| compound | system | functional | remark | formation energy with Fermi level in mid gap [eV] |
|---|---|---|---|---|
| germanium (Ge) | W substitutional (W_Ge), growth conditions giving the lowest defect formation energy | r2SCAN with HSE06 band edges | further charges may be stable | 3.46 |